First-principles data

PBEsol predicts that ordered Ga₀.₂₅Sc₀.₂₅In₀.₅N [I4̄m2, No. 119] has a volume of the conventional unit cell of 184.8 Å³ and a number of atoms in the cell of 16.
PBEsol predicts that CuHgO₄Pb₂ [P4/mmm, No. 123] has a volume of the conventional unit cell of 130.1 Å³ and a number of formula units Z of 1.
r²SCAN+SOC predicts that MgY₂ [I4/mmm, No. 139] has a volume of the conventional unit cell (6 atoms) of 178.2 Å³.
PET-OMAD-S (machine-learned potential) predicts that BiCsKScTe₄ [P2/m, No. 10] has a volume of the conventional unit cell (Z = 1) of 283.8 Å³ and a volume per atom of 35.48 Å³.
r2SCAN predicts that Be4Mg2SeTe5 [Cm] has a volume of the conventional unit cell of 601.7 Å³ and a number of formula units Z of 2.
r²SCAN+rVV10 gives Li₄O₆SbTl [C2/m, No. 12] a volume of the conventional unit cell (Z = 2) of 240.7 Å³.
HSE06 gives Cs₃O₄Re [I4̄2m, No. 121] a volume of the conventional unit cell (16 atoms) of 393.3 Å³.
r²SCAN+D3(BJ) gives NSi [Pnnm, No. 58] a volume of the conventional unit cell (Z = 4) of 98.84 Å³.
HSE06 gives C15 ErPt₂ a volume of the conventional unit cell of 438.0 Å³, a number of atoms in the cell of 24 and a volume per atom of 18.25 Å³.
r2SCAN gives GeTi₂ [P4/nmm, No. 129] a volume of the conventional unit cell of 98.10 Å³ and a number of atoms in the cell of 6.
r²SCAN+D3(BJ) predicts that CO₂ [Pbcn, No. 60] has a volume of the conventional unit cell of 171.2 Å³ and a number of atoms in the cell of 12.
PBEsol predicts that Cu2HgIn2Se3S2 [Cm] has a volume of the conventional unit cell of 470.0 Å³, a number of formula units Z of 2 and a volume per atom of 23.50 Å³.
r2SCAN gives ordered K₀.₅Na₀.₅NbO₃ [Imm2, No. 44] a volume of the conventional unit cell of 254.8 Å³ and a number of atoms in the cell of 20.
B3LYP predicts that ceria (CeO₂) [Fm3̄m, No. 225] has a volume of the conventional unit cell (Z = 4) of 163.0 Å³.
GFN1-xTB (tight binding) predicts that Ga2Al2SbAs3 [Cm] has a volume of the conventional unit cell of 381.9 Å³ and a number of formula units Z of 2.
PBEsol predicts that β-cristobalite-type GeO₂ [I4̄2d, No. 122] has a volume of the conventional unit cell (Z = 4) of 193.4 Å³.
rVV10 gives Nb2Re2S7Te [Pm] a volume of the conventional unit cell (12 atoms) of 239.2 Å³ and a volume per atom of 19.93 Å³.
PBEsol gives alpha-V2O5 [Pmmn] a volume of the conventional unit cell (14 atoms) of 177.9 Å³ and a volume per atom of 12.71 Å³.
r2SCAN predicts that MoZn₇ [Fm3̄m, No. 225] has a volume of the conventional unit cell (32 atoms) of 457.0 Å³.
PBE predicts that CrLi₂O₄ [Pmn2₁, No. 31] has a volume of the conventional unit cell (14 atoms) of 184.9 Å³.
r²SCAN+rVV10 gives CsAlS3 [P21/c] a volume of the conventional unit cell (Z = 4) of 558.4 Å³.
MACE-MPA-0+D3(BJ) (machine-learned potential) gives AgZnGaTe3 [Cm] a volume of the conventional unit cell of 356.4 Å³ and a number of formula units Z of 2.
PBEsol predicts that Be₂Hf [P6/mmm, No. 191] has a volume of the conventional unit cell of 38.49 Å³, a number of formula units Z of 1 and a volume per atom of 12.83 Å³.
HISS+SOC predicts that Li₂O₄PTl [I4̄2m, No. 121] has a volume of the conventional unit cell of 198.9 Å³, a number of formula units Z of 2 and a volume per atom of 12.43 Å³.